Simulation summary

Crystal; Symmetry; Method; Result
MoRh2Zn; I4/mmm; r²SCAN; "unit cell volume 112.0 Å³; number of formula units Z 2; volume per atom 14.00 Å³"
H13Li3Na2Si2; P321; r²SCAN; "volume of the conventional unit cell 200.6 Å³; number of atoms in the cell 20"
Al3AsP2; P3m1; PET-OMat-S (machine-learned potential); cell volume V (6 atoms) 130.4 Å³
Rn; Fm-3m; r2SCAN+D3(BJ); volume of the unit cell (4 atoms) 264.7 Å³
C8O4Se2; Pnnm; rVV10; volume of the unit cell (Z = 2) 412.7 Å³
Si4GeC3; P-43m; PBEsol; "unit cell volume 101.5 Å³; number of formula units Z 1; volume per atom 12.68 Å³"
Ga5SnTi4; P4/m; PBEsol; "cell volume 159.1 Å³; number of atoms in the cell 10"
Co2FeNi; Pmm2; PET-OMat-S (machine-learned potential); cell volume (Z = 1) 42.38 Å³
Nb3O10V; P1; r²SCAN; "unit cell volume 189.0 Å³; number of formula units Z 1; volume per atom 13.50 Å³"
SnTe; Pnma; rev-vdW-DF2; "conventional cell volume (Z = 4) 257.0 Å³; volume per atom 32.12 Å³"
Sr2HoOsO6; C2/m; r²SCAN; "unit cell volume 274.4 Å³; number of atoms in the cell 20; volume per atom 13.72 Å³"
Na2Te2; Pbam; r2SCAN+rVV10; "unit cell volume 225.8 Å³; number of formula units Z 2"
hexagonal MnO3Sr; P63/mmc; PBE; "unit-cell volume 237.0 Å³; number of atoms in the cell 20"
Br6KO2W2; Immm; r2SCAN+U+rVV10; "conventional cell volume 554.0 Å³; number of atoms in the cell 22"
Ba2PdPtTe2; Pc; PBEsol; "cell volume 338.4 Å³; number of atoms in the cell 12; volume per atom 28.20 Å³"
ordered AlP0.75As0.25; R3m; SevenNet-0 (machine-learned potential); "unit-cell volume (hexagonal axes) 514.5 Å³; number of atoms in the cell 24"